Y2Mo2O7 (Fd-3m) / optPBE-vdW / net magnetic moment 4.00 μB/formula unit